Simulation summary

compound & space group & theory & remark & magnetic moment [μB/formula unit] \\
\hline
tetragonal Ga$_{2}$Cu$_{2}$O$_{5}$ & #123 & r2SCAN meta-GGA & - & 0.00 \\
orthorhombic Ge$_{2}$SeS & #26 & r2SCAN meta-GGA & - & 0.00 \\
TlVO3 & Pnma & r2SCAN meta-GGA & - & 0.00 \\
tetragonal MnSO$_{4}$ (manganese sulfate) & #141 & DFT (PBE) & - & 0.00 \\
tetragonal Au$_{5}$PtCr$_{2}$ & #139 & DFT (PBEsol) & another spin order may be lower & 8.72 \\
orthorhombic ThCdF$_{6}$ & #51 & r2SCAN meta-GGA & - & 0.00 \\
Y3AlS6 & Cmc21 & HSE06+D3 & - & 0.00 \\
tetragonal MnCo$_{3}$Fe$_{2}$ & #99 & BLYP & another spin order may be lower & 11.52 \\